formula; space group; method; enthalpy of formation [eV per atom]
orthorhombic CuRuO4; Cmmm, No. 65; vdW-DF-cx; -0.82